calcite-type ZnCO3 (temp. 600 K) was studied in r²SCAN, where its upper cut-off frequency enclosing 50% of the integrated spectral thermal conductivity κ(ω) for 100 nm grains equals 104 cm^-1 and its upper cut-off frequency enclosing 90% of the integrated spectral thermal conductivity κ(ω) for 100 nm grains equals 325 cm^-1.

Within r²SCAN, Ga7S10 (R32) (temp. 600 K) is found to have an upper cut-off frequency enclosing 50% of the integrated spectral thermal conductivity κ(ω) for 100 nm grains of 37 cm^-1 and an upper cut-off frequency enclosing 90% of the integrated spectral thermal conductivity κ(ω) for 100 nm grains of 77 cm^-1.

Ca2Mo3O8 (P-1) (temp. 600 K) was studied in r2SCAN+U, where its upper cut-off frequency enclosing 50% of the integrated spectral thermal conductivity κ(ω) for 100 nm grains equals 82 cm^-1 and its upper cut-off frequency enclosing 90% of the integrated spectral thermal conductivity κ(ω) for 100 nm grains equals 236 cm^-1.

Lu4Zr3O12 (P1) (temp. 600 K) was studied in r²SCAN, where its upper cut-off frequency enclosing 50% of the integrated spectral thermal conductivity κ(ω) for 100 nm grains equals 53 cm^-1 and its upper cut-off frequency enclosing 90% of the integrated spectral thermal conductivity κ(ω) for 100 nm grains equals 263 cm^-1.

AlSiTe3 (P-31m) (at 300 K) was studied in r2SCAN+rVV10, where its upper cut-off frequency enclosing 50% of the integrated spectral thermal conductivity κ(ω) for 100 nm grains equals 56 cm^-1 and its upper cut-off frequency enclosing 90% of the integrated spectral thermal conductivity κ(ω) for 100 nm grains equals 89 cm^-1.

Within r²SCAN, LiGeBO4 (I-4) (temp. 300 K) is found to have an upper cut-off frequency enclosing 50% of the integrated spectral thermal conductivity κ(ω) for 100 nm grains of 115 cm^-1 and an upper cut-off frequency enclosing 90% of the integrated spectral thermal conductivity κ(ω) for 100 nm grains of 246 cm^-1.

Within r²SCAN, BaSr3Ge2 (Pmc21) (at 300 K) is found to have an upper cut-off frequency enclosing 50% of the integrated spectral thermal conductivity κ(ω) for 100 nm grains of 39 cm^-1 and an upper cut-off frequency enclosing 90% of the integrated spectral thermal conductivity κ(ω) for 100 nm grains of 112 cm^-1.

YGaIrO6 (P-31c) (temp. 300 K) was studied in r²SCAN, where its upper cut-off frequency enclosing 50% of the integrated spectral thermal conductivity κ(ω) for 100 nm grains equals 75 cm^-1 and its upper cut-off frequency enclosing 90% of the integrated spectral thermal conductivity κ(ω) for 100 nm grains equals 171 cm^-1.